DFT results

crystal	symmetry	case	functional	result
HgCdSeS	R3m	Li on Cd's site	r2SCAN+rVV10 with HSE06 band edges	transition level above valence band (0/-1) 0.03 eV; transition level below conduction band (0/-1) 0.66 eV
hexagonal La2O3	P-3m1	Zr on La's site next to a vacancy of O	HSE06	transition level above valence band (+3/+2) 4.05 eV; transition level below conduction band (+3/+2) 1.26 eV; transition level above valence band (+2/+1) 4.12 eV; transition level below conduction band (+2/+1) 1.19 eV